First-principles data

Compound  Symmetry  Method  Remark  Result
HoVO4  I41/amd  HSEsol  -  unit cell volume (24 atoms) 306.0 Å³
Sn2SeTe  R-3m  DFT-PBE  -  unit cell volume (hexagonal axes, 12 atoms) 368.0 Å³; volume per atom 30.67 Å³
intermetallic Co2Sn5  No. 15  DFT-r2SCAN  -  unit cell volume (28 atoms) 558.6 Å³; volume per atom 19.95 Å³
Au2Cr2O7 (gold chromium oxide)  No. 12  SevenNet-0 (machine-learned potential)  doubtful: it relaxed to a cell whose proportions differ from the given one's by over 8%  unit cell volume (22 atoms) 351.0 Å³
AgGaSi (silver gallium silicide)  No. 216  DFT-PBE  -  unit cell volume (12 atoms) 229.7 Å³; volume per atom 19.15 Å³
LaNd3Zr4O14  R-3m  DFT-PBEsol  -  unit cell volume (hexagonal axes) 901.9 Å³; number of atoms in the cell 66
In3GaSb4  Cm  DFT-r2SCAN  -  unit cell volume 537.6 Å³; number of formula units Z 2; volume per atom 33.60 Å³
PbAs2Se2Te2  No. 166  rVV10  -  unit cell volume (hexagonal axes, 21 atoms) 599.3 Å³
NbCaNO2  No. 99  DFT-r2SCAN  -  unit cell volume (5 atoms) 68.58 Å³
Sr5Pu3O12 (strontium plutonium oxide)  No. 189  DFT-r2SCAN  -  unit cell volume 314.6 Å³; number of atoms in the cell 20
Hg3CdTe4  P-43m  DFT-r2SCAN  -  unit cell volume 283.7 Å³; number of atoms in the cell 8
Pt4SnSi3S4  P1  DFT-r2SCAN  -  unit cell volume 206.1 Å³; number of atoms in the cell 12; volume per atom 17.17 Å³
intermetallic Ti4Mo3  No. 12  PET-MAD-S 1.6 (machine-learned potential)  -  unit cell volume 226.0 Å³; number of atoms in the cell 14
intermetallic Ti4CrWGa4  No. 83  TM  -  unit cell volume 154.9 Å³; number of atoms in the cell 10; volume per atom 15.49 Å³
M'-type yttrium tantalate  -  SevenNet-l3i5+D3(BJ) (machine-learned potential)  -  unit cell volume (Z = 2) 148.8 Å³
Mg2BN2H  No. 44  DFT-r2SCAN  -  unit cell volume 158.5 Å³; number of atoms in the cell 12
intermetallic Pd3Au2Al  No. 65  PET-OMat-S (machine-learned potential)  -  unit cell volume (24 atoms) 382.1 Å³
half-Heusler IrTiSb  No. 216  PET-OMAD-S (machine-learned potential)  -  unit cell volume 229.1 Å³; number of atoms in the cell 12; volume per atom 19.09 Å³
Zr2S2SeTe  P3m1  DFT (LDA)  -  unit cell volume 139.9 Å³; number of formula units Z 1; volume per atom 23.32 Å³
Li2SrRuSi (lithium strontium ruthenium silicide)  No. 129  DFT-r2SCAN  -  unit cell volume 226.4 Å³; number of formula units Z 2; volume per atom 22.64 Å³
LiLa2O6P  No. 13  r2SCAN+rVV10  -  unit cell volume 266.2 Å³; number of atoms in the cell 20
TiV2NbSi4 (titanium vanadium niobium silicide)  No. 25  DFT-PBEsol  -  unit cell volume 111.8 Å³; number of atoms in the cell 8
Sn3O5  P21/c  r2SCAN+rVV10  -  unit cell volume (64 atoms) 881.3 Å³
intermetallic RbNi4In2  No. 140  DFT-PBE  -  unit cell volume (28 atoms) 523.9 Å³
Mg2Sc3TiC2Sn2  Fmmm  SevenNet-0 (machine-learned potential)  -  unit cell volume 704.2 Å³; number of atoms in the cell 40; volume per atom 17.61 Å³
intermetallic MoNi9Ga2  No. 123  DFT-r2SCAN  -  unit cell volume (Z = 1) 134.5 Å³
SrAuSb (strontium gold antimonide)  No. 187  DFT-HSE06  -  unit cell volume (Z = 3) 255.4 Å³
Ba3SrZn3F14 (barium strontium zinc fluoride)  No. 157  DFT-r2SCAN  -  unit cell volume 312.1 Å³; number of formula units Z 1
intermetallic Ti2Ru3IrAl2  No. 119  vdW-DF3-opt1  -  unit cell volume (Z = 2) 220.5 Å³
BaCaTi2O6 (barium calcium titanium oxide)  No. 6  DFT-PBEsol  -  unit cell volume 121.5 Å³; number of formula units Z 1
intermetallic AgBi2  No. 11  MACE-MPA-0 (machine-learned potential)  -  unit cell volume (Z = 2) 177.0 Å³
Ca2RhH5 (calcium rhodium hydride)  No. 107  DFT-r2SCAN  -  unit cell volume 186.2 Å³; number of atoms in the cell 16